Crystal	Symmetry	Theory	Result
Rb₂MnFeH₆	P3̄m1	r²SCAN	electric field gradient Vzz at Rb 5.23 ×10²¹ V/m²; Rb-site field-gradient asymmetry parameter 0.00; unsigned quadrupole coupling constant (QCC) of Rb 16.9 MHz; highest Rb NQR frequency 8.44 MHz; electric field gradient Vzz at Mn -13.5 ×10²¹ V/m²; Mn-site field-gradient asymmetry parameter 0.00
YbBe₁₃	Fm3̄c	r²SCAN	electric field gradient Vzz at Yb 0.00 ×10²¹ V/m²
BaZn₂F₇	P2₁/c	r²SCAN	electric field gradient Vzz at Ba 5.88 ×10²¹ V/m²; Ba-site field-gradient asymmetry parameter 0.40; unsigned quadrupole coupling constant (QCC) of Ba 33.6 MHz; highest Ba NQR frequency 17.2 MHz
Cs3Tl2PuO6	C2/m	r2SCAN+U	electric field gradient Vzz at Tl -20.2 ×10²¹ V/m²; Tl-site field-gradient asymmetry parameter 0.95
La₄RhGe₃	Pmm2	r²SCAN	electric field gradient Vzz at Rh -13.1 ×10²¹ V/m²; Rh-site field-gradient asymmetry parameter 0.61
Y₂RuIn₃	P6₃/mmc	r²SCAN	electric field gradient Vzz at Y 4.70 ×10²¹ V/m²; Y-site field-gradient asymmetry parameter 0.00; electric field gradient Vzz at Ru 1.29 ×10²¹ V/m²; Ru-site field-gradient asymmetry parameter 0.00; unsigned quadrupole coupling constant (QCC) of Ru 14.3 MHz; highest Ru NQR frequency 4.30 MHz
Bi₃Te₂Se	P3̄m1	r2SCAN+rVV10	electric field gradient Vzz at Se -9.82 ×10²¹ V/m²; Se-site field-gradient asymmetry parameter 0.00
Fe₂CoGe	P4/mmm	r²SCAN	electric field gradient Vzz at Ge -0.41 ×10²¹ V/m²; Ge-site field-gradient asymmetry parameter 0.00; unsigned quadrupole coupling constant (QCC) of Ge 1.92 MHz; highest Ge NQR frequency 0.321 MHz
PuRhPdAu	Pmmm	r²SCAN	electric field gradient Vzz at Rh -8.80 ×10²¹ V/m²; electric field gradient Vzz at Pd -9.63 ×10²¹ V/m²; unsigned quadrupole coupling constant (QCC) of Pd 154 MHz; highest Pd NQR frequency 46.0 MHz
Ni₂Pt₃Au	P4/mmm	r²SCAN	electric field gradient Vzz at Ni 2.91 ×10²¹ V/m²; Ni-site field-gradient asymmetry parameter 0.00; unsigned quadrupole coupling constant (QCC) of Ni 11.4 MHz; highest Ni NQR frequency 5.70 MHz
TlMn₃S₆	P3̄m1	r2SCAN+rVV10	electric field gradient Vzz at Tl 16.6 ×10²¹ V/m²; Tl-site field-gradient asymmetry parameter 0.00
V₆GaSn	Amm2	r²SCAN	electric field gradient Vzz at Ga 1.28 ×10²¹ V/m²; Ga-site field-gradient asymmetry parameter 0.23; unsigned quadrupole coupling constant (QCC) of Ga 5.27 MHz; highest Ga NQR frequency 2.66 MHz; electric field gradient Vzz at Sn -0.37 ×10²¹ V/m²; Sn-site field-gradient asymmetry parameter 0.52